trigonal LiAsTeO6 in P-31c by DFT (r2SCAN) -> cell volume (Z = 2) 200.7 Å³
Heusler MnRh2Ge by DFT-PBE -> conventional cell volume (Z = 4) 224.4 Å³
rhombohedral Ca2Zn3S3Te2 in R3m by r2SCAN+rVV10 -> unit cell volume (hexagonal axes) 824.1 Å³, number of formula units Z 3
rhombohedral RbAuC2N2 in R-3 by DFT-PBE -> cell volume (hexagonal axes, Z = 9) 1473 Å³